wurtzite-derived Mg2PN3, H_i center by HSE06 hybrid DFT → (+/-) thermodynamic transition level above the valence band edge 2.88 eV, (+/-) thermodynamic transition level below the conduction band edge 2.18 eV
MgCuAu2 (No. 123) by r2SCAN meta-GGA → Cu–Au nearest-neighbor distance 2.71 angstrom, Mg–Au nearest-neighbor distance 2.79 angstrom
In0.55Ga0.45O1.5 glass by r2SCAN meta-GGA (remark: a learned potential made the glass) → static relative permittivity 14.331
Ta2Ir2AlSb (No. 122) by r2SCAN meta-GGA → modulus of the aluminum nuclear quadrupole coupling e²Qq/h 0.748 MHz, highest-frequency Al NQR line 0.224 MHz, antimony electric field gradient (Vzz) 1.23 ×10²¹ V/m², EFG asymmetry parameter η at the Sb site 0.00, modulus of the antimony nuclear quadrupole coupling e²Qq/h 16.2 MHz, highest-frequency Sb NQR line 4.86 MHz
Sc2GaHfSe6 (C2/m) by r2SCAN+rVV10 → incompressibility 30 GPa
Sr3Rh7P2 (No. 166) by r2SCAN meta-GGA → 4d-projected electron count per Rh site in the occupied bands 8.4, barycentre of the filled part of the Rh 4d band referenced to the Fermi energy -2.28 eV, 3p-projected electron count per P site in the occupied bands 3.3, barycentre of the filled part of the P 3p band referenced to the Fermi energy -5.53 eV
NaAgCuF5 (No. 15) by r2SCAN meta-GGA → hull distance 54 meV atom⁻¹, crystal binding energy relative to isolated atoms 3.43 eV/atom, density 4.48 g/cm³
Sc2AgAl9 (No. 123) by r2SCAN meta-GGA → incompressibility 93 GPa
Y3AgO6 (P-1), at 600 K by r2SCAN meta-GGA → 100 × F_cubic/F_harmonic at classical thermal displacements 21, 100 × τ_4ph⁻¹/τ_total⁻¹ for heat-carrying modes 8, percent of lattice heat conduction due to interband phonon tunneling 11
NbSn (No. 198) by r2SCAN meta-GGA → DOS(EF) (with SOC) 0.41 per eV per atom
PaO2F (No. 156) by r2SCAN shifted to the HSE06 gap with spin–orbit coupling → ordinary refractive index at 589 nm 2.00, index of refraction for c-polarized light (589 nm) 2.18
SrMn2O3 (No. 36) by r2SCAN+U, quasi-harmonic to first order → average linear thermal expansion coefficient at 300 K (r2SCAN+U) 4.0 ppm/K, linear expansion coefficient α averaged over 300–1000 K using r2SCAN with a Hubbard U correction 5.3 ppm/K, mode-averaged Gruneisen parameter ⟨γ⟩ at T = 300 K calculated with r²SCAN+U 0.49, isochoric thermal pressure coefficient γV at 300 K from r2SCAN with a Hubbard U correction 1.10 MPa/K
GeSe (No. 166), p-type carriers by HSE06 with spin–orbit coupling → Seebeck coefficient S at T = 600 K and doping concentration 1e+18 cm⁻³ -94 μV K⁻¹, Seebeck coefficient S at T = 600 K and doping concentration 1e+19 cm⁻³ 93 μV K⁻¹, Seebeck coefficient S at T = 600 K and doping concentration 1e+20 cm⁻³ 139 μV K⁻¹
HfV4S8 (P63/mmc) by r2SCAN meta-GGA → hull distance 113 meV atom⁻¹, crystal binding energy relative to isolated atoms 5.00 eV/atom, density 4.63 g/cm³, spin-orbit-corrected formation energy per atom -1.254 eV/atom
Ca2MgO3 (No. 164), N_O center, 2d (1/3, 2/3, z) with z = 0.85 by r2SCAN with HSE06 band edges → emission bandwidth at 300 K for electron capture by a center of charge 0 0.66 eV
La2TiO5 (Pnma), interstitial La by r2SCAN with HSE06 band edges (remark: further charges may be stable) → zero-phonon transition energy for hole capture by the q = +2 defect 3.82 eV, E_rel (h⁺ capture at q = +2) 0.80 eV, ⟨ħω⟩ (h⁺ capture, initial q = +2) 71 meV, lower-bound estimate of the Huang–Rhys parameter S for hole trapping in charge state +2 11.4, ΔEb (classical, nonradiative hole capture, q = +2) 2.83 eV, Eem (radiative h⁺ capture, initial charge +2) 3.02 eV